formula, symmetry, case, method, theoretical energy gap [eV]
Sb4Se3, R-3m, -3% biaxial strain in the (0001) plane, vdW-DF-cx, 0.00